{"compound": "ClO3RbU", "space_group": "P21/m", "system": "uniaxial [100] strain of +2%", "method": "SG4", "theoretical lowest direct bandgap [eV]": 1.861}
{"compound": "AlLiO6Si2", "space_group": "C2/c", "system": "Al_Si", "method": "r²SCAN with HSE06 band edges", "spectral width of the emission at T = 300 K (e⁻ capture, initial q = 0) [eV]": 0.82}